tetragonal germanium oxide, Ga–Ga defect pair (Ga_Ge–Ga_Ge); r²SCAN; (2-/-) CTL above the VBM 0.27 eV
rhombohedral lithium hexafluoroarsenate(V) (LiAsF₆) (R-3, no. 148), As-site Si (Si_As); HSE06 (remark: further charges may be stable); (-/0) CTL above the VBM 2.26 eV; (-/0) CTL below the CBM 6.11 eV
orthorhombic Hf₃O₃N₂ (Cmcm, no. 63), N self-interstitial (Nᵢ); r2SCAN with HSE06 band edges (remark: further charges may be stable); (+/3+) CTL above the VBM 1.13 eV; (+/3+) CTL below the CBM 3.45 eV; (0/+) CTL above the VBM 1.52 eV; (0/+) CTL below the CBM 3.06 eV; (-/0) CTL above the VBM 1.95 eV; (-/0) CTL below the CBM 2.63 eV
monoclinic FeSbSe (P2₁/c, no. 14), Se-site Cl (Cl_Se); r2SCAN with HSE06 band edges; (0/+) CTL above the VBM 0.59 eV; (0/+) CTL below the CBM 0.58 eV
rhombohedral InGeSe (R-3m, no. 166), Se-site N (N_Se); r2SCAN+rVV10 with HSE06 band edges; (-/0) CTL above the VBM 0.02 eV; (-/0) CTL below the CBM 0.72 eV
tetragonal YAgTe₂ (P-42₁m, no. 113), Te vacancy (V_Te); DD-RSH-CAM; (0/2+) CTL above the VBM 0.73 eV; (0/2+) CTL below the CBM 0.79 eV
monoclinic BiInTeS₂ (P2₁/m, no. 11), Bi-on-In antisite (Bi_In); HSE06 (remark: further charges may be stable); (0/2+) CTL above the VBM 0.71 eV; (0/2+) CTL below the CBM 0.90 eV
orthorhombic LiMg₂InSe₄ (Pmn2₁, no. 31), Se vacancy (V_Se), site 4b at 0.25 0.33 0.12; HSE06 (remark: further charges may be stable); (0/2+) CTL above the VBM 1.48 eV; (0/2+) CTL below the CBM 1.63 eV
monoclinic CsSm(CO₃)₂ (C2/c, no. 15), O vacancy (V_O), site 8f at 0.24 0.47 0.37; HSE06 (remark: 4f levels left out); (0/2+) CTL above the VBM 2.86 eV; (0/2+) CTL below the CBM 3.19 eV; (-/0) CTL above the VBM 5.65 eV; (-/0) CTL below the CBM 0.39 eV
CsTbZnSe3 (Cmcm), Tb vacancy; r2SCAN+rVV10 with HSE06 band edges (remark: further charges may be stable; 4f levels left out); (-/+) CTL above the VBM 0.75 eV; (-/+) CTL below the CBM 2.24 eV; (3-/2-) CTL above the VBM 1.64 eV; (3-/2-) CTL below the CBM 1.35 eV
tetragonal Hf₂ON₂ (I4/mmm, no. 139), N self-interstitial (Nᵢ); r2SCAN with HSE06 band edges (remark: further charges may be stable); (+/3+) CTL above the VBM 0.43 eV; (+/3+) CTL below the CBM 2.59 eV; (0/+) CTL above the VBM 0.48 eV; (0/+) CTL below the CBM 2.55 eV; (-/0) CTL above the VBM 1.43 eV; (-/0) CTL below the CBM 1.59 eV
monoclinic HfO2 (P21/c), F on O's site next to a vacancy of Hf; HSE06 (remark: the host may rearrange around F_O–v_Hf(0); the host may rearrange around F_O–v_Hf(-1)); (-/0) CTL above the VBM 1.78 eV; (-/0) CTL below the CBM 3.91 eV
CuAu-type In₀.₅Ga₀.₅As, S–vacancy defect pair (S_As–V_As), an ordered alloy; HSE06; (0/2+) CTL above the VBM 0.59 eV; (0/2+) CTL below the CBM 0.04 eV
hexagonal lanthanum(III) oxide, Zr–vacancy defect pair (Zr_La–V_La); r²SCAN (remark: the host may rearrange around Zr_La–v_La(+1); the host may rearrange around Zr_La–v_La(0)); (0/+) CTL above the VBM 0.11 eV
orthorhombic CaYCuTeSe₂ (Cmcm, no. 63), Cu-site Mg (Mg_Cu); r2SCAN+rVV10 with HSE06 band edges; (0/+) CTL above the VBM 1.42 eV; (0/+) CTL below the CBM 0.05 eV
MgCd3Se4 (P-43m), Mg vacancy; HSE06 (remark: further charges may be stable); (0/2+) CTL above the VBM 0.70 eV; (0/2+) CTL below the CBM 1.34 eV; (2-/0) CTL above the VBM 0.97 eV; (2-/0) CTL below the CBM 1.06 eV
orthorhombic BiSbSe₃ (Pnma, no. 62), Sb-on-Bi antisite (Sb_Bi); r2SCAN+rVV10 with HSE06 band edges (remark: further charges may be stable); (0/2+) CTL above the VBM 0.23 eV; (0/2+) CTL below the CBM 1.10 eV
monoclinic BaCa₅Te₆ (C2/m, no. 12), Ba-site K (K_Ba); r2SCAN+rVV10 with HSE06 band edges; (-/0) CTL above the VBM 0.05 eV; (-/0) CTL below the CBM 2.21 eV
Ag2In2TeSe3 (C2), Se vacancy, site 2b at 0 0.76 0.5; r2SCAN+rVV10 with HSE06 band edges (remark: further charges may be stable); (0/2+) CTL above the VBM 0.06 eV; (0/2+) CTL below the CBM 0.87 eV
monoclinic C₁₈H₃₂CdN₆O₈ (C2, no. 5), O vacancy (V_O), site 4c at 0.04 0.62 0.17; DD-RSH-CAM; (+/2+) CTL above the VBM 2.03 eV; (+/2+) CTL below the CBM 7.06 eV; (0/+) CTL above the VBM 3.78 eV; (0/+) CTL below the CBM 5.30 eV; (-/0) CTL above the VBM 7.82 eV; (-/0) CTL below the CBM 1.27 eV
MgSc2S4 (Fd-3m), Al on Mg's site; r2SCAN with HSE06 band edges; (0/+) CTL above the VBM 2.59 eV; (0/+) CTL below the CBM 0.04 eV
Sr2SnO4 (Cmce), interstitial Sr; HSE06 (remark: further charges may be stable); (+/2+) CTL above the VBM 4.53 eV; (+/2+) CTL below the CBM 0.08 eV; (0/+) CTL above the VBM 4.59 eV; (0/+) CTL below the CBM 0.02 eV
scheelite-type yttrium vanadate, Y-site Zr (Zr_Y); r2SCAN with HSE06 band edges (remark: further charges may be stable); (0/+) CTL above the VBM 3.37 eV; (0/+) CTL below the CBM 1.03 eV
HgCd2S3 (Cmc21), S on Hg's site; HSE06; (2-/-) CTL above the VBM 1.61 eV; (2-/-) CTL below the CBM 0.00 eV